Calculated properties

r2SCAN+rVV10 run on Im-3m Mo(110) on I41/amd ZrSiO4(110) (remark: this method failed a lab check: work of separation) finished: W_sep = 1.72 J m-2
r2SCAN+rVV10 run on Pnma Cr₃C₂(001)/Fm3̄m PtIn₂(111) interface finished: W_sep = 2.50 J m-2, shortest nearest-neighbour distance across the interface = 2.58 Å, contact potential difference (CPD) = 0.571 eV
r2SCAN+rVV10 run on Fm3̄m BaF₂(111)/P6₃/mmc InSe(0001) interface finished: W_sep = 0.22 J m-2, shortest nearest-neighbour distance across the interface = 3.08 Å, interfacial dipole energy = -0.24 eV
r2SCAN+rVV10 run on Fm3̄m Be₂C(111)/F4̄3m InP(111)B interface finished: W_sep = 0.841 J m-2, shortest nearest-neighbour distance across the interface = 1.92 Å, interfacial dipole energy = -1.72 eV
r2SCAN+rVV10 run on P3̄m1 PtSe₂(0001)/P3̄m1 MgO₂H₂(0001) interface (remark: this method failed a lab check: work of separation) finished: W_sep = 0.265 J m-2
r2SCAN+rVV10 run on BaWO₄(001) covered by Ir(001) (remark: this method failed a lab check: a work of adhesion's change between two substrates) finished: W_sep = 1.00 J m-2, adhesion energy Wad (capped at twice the metal's surface energy) = 1.00 J m-2, Young's contact angle = 136 °
r2SCAN+rVV10 run on Fm3̄m Li₂Te(111)/F4̄3m InP(111)A interface, fit 3 finished: W_sep = 0.683 J m-2, shortest nearest-neighbour distance across the interface = 2.47 Å, interfacial dipole energy = -0.704 eV
r2SCAN+rVV10 run on R-3m Bi2Se3(0001) on P-31m InSiTe3(0001) finished: W_sep = 0.28 J m-2, shortest nearest-neighbour distance across the interface = 3.83 Å
r2SCAN+rVV10 run on R3̄c Al₂O₃(0001)/R3̄m LiCoO₂(0001) interface finished: W_sep = 2.35 J m-2, shortest nearest-neighbour distance across the interface = 1.94 Å, interfacial dipole energy = 3.79 eV
r2SCAN+rVV10 run on In(101) on MoSi2(001) (molybdenum disilicide structure) finished: W_sep = 1.69 J m-2, adhesion energy Wad (capped at twice the metal's surface energy) = 1.03 J m-2, Young's contact angle = 0 °, interfacial spacing d = 2.32 Å
r2SCAN+rVV10 run on P6₃/mmc CuScO₂(101̄0)/Pmc2₁ InGaN₂(010) [wurtzite (10-10)] interface finished: W_sep = 1.20 J m-2, shortest nearest-neighbour distance across the interface = 2.26 Å, interfacial dipole energy = 0.286 eV
r2SCAN+rVV10 run on P41212 Ti5Si4(001) on Pm-3m RuAl(100) finished: W_sep = 6.23 J m-2, shortest nearest-neighbour distance across the interface = 2.39 Å, contact potential difference (CPD) = -0.84 eV
r2SCAN+rVV10 run on Pm3̄m YZn(111)/P6₃/mcm Y₅Si₃(0001) interface finished: W_sep = 2.63 J m-2, shortest nearest-neighbour distance across the interface = 2.86 Å, contact potential difference (CPD) = 1.41 eV
r2SCAN+rVV10 run on P4₂/n Ag₄SiO₄(110)/P4₂/mnm MgTa₂O₆(101) interface finished: W_sep = 1.11 J m-2, shortest nearest-neighbour distance across the interface = 1.96 Å, interfacial dipole energy = -0.12 eV
r2SCAN+rVV10 run on P4/mmm Sr₂Nb₅O₉(001)/Fm3̄m Xe(100) interface (remark: this method failed a lab check: work of separation) finished: W_sep = 0.32 J m-2
r2SCAN+rVV10 run on Im3̄m Ta(100)/Pbca HfO₂(010) interface (remark: this method failed a lab check: work of separation) finished: W_sep = 2.77 J m-2
r2SCAN+rVV10 run on I4/mmm In(001)/Pbca HfO₂(010) interface (remark: this method failed a lab check: work of separation) finished: W_sep = 0.76 J m-2
r2SCAN+rVV10 run on CeO₂(110) covered by Sb(0001) (remark: this method failed a lab check: a work of adhesion's change between two substrates) finished: W_sep = 0.41 J m-2, adhesion energy Wad (capped at twice the metal's surface energy) = 0.41 J m-2, Young's contact angle = 69 °
r2SCAN+rVV10 run on P4/nmm LaOF(101)/I4₁/amd CaCrO₄(100) interface finished: W_sep = 0.672 J m-2, shortest nearest-neighbour distance across the interface = 2.25 Å, interfacial dipole energy = -0.537 eV
r2SCAN+rVV10 run on P6₃/mmc WSe₂(0001)/I4/mmm Sr₃Ti₂O₇(001) interface finished: W_sep = 0.426 J m-2, shortest nearest-neighbour distance across the interface = 3.29 Å, interfacial dipole energy = 0.422 eV
r2SCAN+rVV10 run on Fm-3m TaN(100) on I23 Bi12GeO20(100) (remark: this method failed a lab check: work of separation) finished: W_sep = 2.35 J m-2
r2SCAN+rVV10 run on P4₂/nmc ZrO₂(001)/I4̄3m Li₃NbO₄(100) interface finished: W_sep = 1.03 J m-2, shortest nearest-neighbour distance across the interface = 1.88 Å, interfacial dipole energy = 1.92 eV
r2SCAN+rVV10 run on Pnma Cr₃C₂(001)/C2/c Li₃TaO₄(001) interface (remark: this method failed a lab check: work of separation) finished: W_sep = 1.57 J m-2
r2SCAN+rVV10 run on P2/c GdTaO₄(010)/R3̄m MgAl₂Se₄(0001) interface finished: W_sep = 0.30 J m-2, shortest nearest-neighbour distance across the interface = 3.05 Å, interfacial dipole energy = 0.15 eV